At the r2SCAN and HSE06 level, Ir4O19Sr7 (P-1, No. 2) shows a clamped-ion dielectric permittivity ε(∞) of 5.77, an ε_ionic of 14.9, a refractive index of 2.40, a Δn of 0.134, a reflectivity below the band gap of 0.170 and an electronic polarizability of 57.5 Å³ per formula unit.
At the r2SCAN level, Cu2GeSe3 (Cc) shows a B/G ratio of 2.28, a v_l of 4.37 km/s, a shear-wave speed c_s of 2.30 km/s, an average acoustic velocity of 2.57 km/s, a θ_Debye of 275 K and an amorphous limit of the lattice thermal conductivity of 0.64 W/(m·K). When Cu2GeSe3 (Imm2) is measured, the transverse speed of sound is 2.41 km/s (298 K, ultrasonic). When Cu2GeSe3 (high-temperature cubic, F-43m) is measured, the longitudinal speed of sound is 4.02 km/s (polycrystal, ultrasonic). When Cu2GeSe3 (tetragonal) is measured, the Debye temperature is 168 K (300 K).
According to MACE-MPA-0 (machine-learned potential), BaLi2O4Si (I-42m, No. 121) has a K_0 of 80 GPa.
According to r2SCAN, CsO8P2Ru (P-3, No. 147) has an abs(C_Q) for Ru of 13.4 MHz, a maximum ruthenium nuclear quadrupole resonance (NQR) frequency of 3.82 MHz, a P-site V_zz of -5.02 ×10²¹ V/m² and a quadrupole asymmetry parameter for phosphorus of 0.01.
According to r2SCAN, Ag2GaPdSc4 (R-3m, No. 166) has an average net Bader charge per Sc atom of 1.54 e, an average net Bader charge per Pd atom of -1.86 e, an average net Bader charge per Ag atom of -1.42 e and an average net Bader charge per Ga atom of -1.45 e.
According to r2SCAN, IrPPr (I41md, No. 109) has a minimum iridium–phosphorus bond distance d_min of 2.37 Å and a minimum praseodymium–iridium bond distance d_min of 3.08 Å.
At the vdW-DF-cx level, NaAu (Cmcm) shows a density of states within about 0.2 eV of the Fermi energy of 0.252 states/eV per atom and a mean Fermi velocity ⟨v_F⟩ of 10.72 10⁵ m/s.
At the r2SCAN+rVV10 level, K2LiP (Cmcm, No. 63) shows a K-site V_zz of -1.56 ×10²¹ V/m², a quadrupole asymmetry parameter for potassium of 0.67, an abs(C_Q) for K of 2.28 MHz, a maximum potassium nuclear quadrupole resonance (NQR) frequency of 1.22 MHz, a Li-site V_zz of -0.50 ×10²¹ V/m² and a quadrupole asymmetry parameter for lithium of 0.05.